Calculated properties

Calculations on Ca2Ag2BiSb (Pm) with r²SCAN+rVV10 yield a Sb 5s orbital occupancy per atom of 1.8, a DOS-weighted average of E − E$_{F}$ over occupied Sb 5s states of -9.90 eV, a Sb 5p orbital occupancy per atom of 4.5 and a DOS-weighted average of E − E$_{F}$ over occupied Sb 5p states of -2.87 eV.
Calculations on Dy4B4O11F2 (C2/c) with r2SCAN yield a F 2p orbital occupancy per atom of 5.6 and an occupied F 2p band center relative to the valence band maximum of -3.69 eV.
With r2SCAN, we obtain for rhombohedral MgIn$_{8}$Ga$_{6}$ (R$\bar{3}$) a Ga 4p orbital occupancy per atom of 2.2 and a DOS-weighted average of E − E$_{F}$ over occupied Ga 4p states of -2.93 eV.
Calculations on HoNi2Ge2 (I4/mmm) with r2SCAN yield a Ho 5d orbital occupancy per atom of 2.2, a DOS-weighted average of E − E$_{F}$ over occupied Ho 5d states of -2.89 eV, a Ni 3d orbital occupancy per atom of 8.9, a DOS-weighted average of E − E$_{F}$ over occupied Ni 3d states of -2.11 eV, a Ge 4s orbital occupancy per atom of 1.4 and a DOS-weighted average of E − E$_{F}$ over occupied Ge 4s states of -9.46 eV.
Calculations on trigonal KNaThF$_{6}$ (P$\bar{3}$) with r2SCAN yield a F 2p orbital occupancy per atom of 5.6 and an occupied F 2p band center relative to the valence band maximum of -1.07 eV.
Calculations on SnS (Cmcm) with r²SCAN+rVV10 yield a Sn 5s orbital occupancy per atom of 1.8, an occupied Sn 5s band center relative to the valence band maximum of -5.54 eV, a Sn 5p orbital occupancy per atom of 1.8, a S 3p orbital occupancy per atom of 4.6 and an occupied S 3p band center relative to the valence band maximum of -2.99 eV.
Calculations on tetragonal YbRuIrSi$_{2}$ (I$\bar{4}$m2) with r2SCAN yield an Ir 5d orbital occupancy per atom of 8.1, a DOS-weighted average of E − E$_{F}$ over occupied Ir 5d states of -3.46 eV, a Si 3p orbital occupancy per atom of 2.7 and a DOS-weighted average of E − E$_{F}$ over occupied Si 3p states of -3.98 eV.
With r2SCAN, we obtain for monoclinic Mn$_{4}$CoNi$_{3}$Ge$_{4}$ (Pm) a Mn 3d orbital occupancy per atom of 5.6, a DOS-weighted average of E − E$_{F}$ over occupied Mn 3d states of -3.13 eV, a Co 3d orbital occupancy per atom of 8.0, a DOS-weighted average of E − E$_{F}$ over occupied Co 3d states of -2.11 eV, a Ni 3d orbital occupancy per atom of 8.9 and a DOS-weighted average of E − E$_{F}$ over occupied Ni 3d states of -2.35 eV.
With r2SCAN, we obtain for CaSc2Mg3 (P4/mmm) a Sc 3d orbital occupancy per atom of 2.1 and a DOS-weighted average of E − E$_{F}$ over occupied Sc 3d states of -0.90 eV.
With r2SCAN, we obtain for monoclinic Sr$_{3}$Pt$_{2}$Ge$_{4}$ (C2/m) a Pt 5d orbital occupancy per atom of 9.1, a DOS-weighted average of E − E$_{F}$ over occupied Pt 5d states of -3.68 eV, a Ge 4s orbital occupancy per atom of 1.6, a DOS-weighted average of E − E$_{F}$ over occupied Ge 4s states of -8.58 eV, a Ge 4p orbital occupancy per atom of 3.2 and a DOS-weighted average of E − E$_{F}$ over occupied Ge 4p states of -2.81 eV.
Calculations on K4CeAc3O8 (R-3m) with r²SCAN+U yield a K 3p orbital occupancy per atom of 5.9, an occupied K 3p band center relative to the valence band maximum of -15.20 eV, a Ce 5d orbital occupancy per atom of 1.2, an occupied Ce 5d band center relative to the valence band maximum of -3.99 eV, a Ce 4f orbital occupancy per atom of 1.2 and an occupied Ce 4f band center relative to the valence band maximum of -0.36 eV.
With r2SCAN, we obtain for AuZnGa2 (P21/m) an Au 5d orbital occupancy per atom of 9.5, a DOS-weighted average of E − E$_{F}$ over occupied Au 5d states of -5.79 eV, a Zn 3d orbital occupancy per atom of 10, a DOS-weighted average of E − E$_{F}$ over occupied Zn 3d states of -7.66 eV, a Ga 4s orbital occupancy per atom of 1.3 and a DOS-weighted average of E − E$_{F}$ over occupied Ga 4s states of -6.56 eV.
With r2SCAN, we obtain for triclinic K$_{2}$Pb$_{4}$Si$_{8}$O$_{21}$ (P$\bar{1}$) a K 3p orbital occupancy per atom of 6.0, an occupied K 3p band center relative to the valence band maximum of -12.00 eV, a Pb 6s orbital occupancy per atom of 1.8, an occupied Pb 6s band center relative to the valence band maximum of -5.08 eV, a Pb 6p orbital occupancy per atom of 1.0 and an occupied Pb 6p band center relative to the valence band maximum of -2.78 eV.
With r2SCAN, we obtain for rhombohedral Na$_{3}$Sc$_{3}$CrSe$_{8}$ (R$\bar{3}$m) a Sc 3d orbital occupancy per atom of 1.6, a Cr 3d orbital occupancy per atom of 4.7, a DOS-weighted average of E − E$_{F}$ over occupied Cr 3d states of -1.59 eV, a Se 4p orbital occupancy per atom of 4.8 and a DOS-weighted average of E − E$_{F}$ over occupied Se 4p states of -1.95 eV.
Calculations on monoclinic La$_{8}$NiGa$_{2}$ (C2/m) with r2SCAN yield a Ga 4s orbital occupancy per atom of 1.2, a DOS-weighted average of E − E$_{F}$ over occupied Ga 4s states of -5.87 eV, a Ga 4p orbital occupancy per atom of 2.1 and a DOS-weighted average of E − E$_{F}$ over occupied Ga 4p states of -1.40 eV.
With r2SCAN, we obtain for tetragonal Y$_{5}$MgAl$_{4}$ (P4/mmm) an Y 4d orbital occupancy per atom of 2.3, a DOS-weighted average of E − E$_{F}$ over occupied Y 4d states of -1.86 eV, an Al 3p orbital occupancy per atom of 2.2 and a DOS-weighted average of E − E$_{F}$ over occupied Al 3p states of -2.16 eV.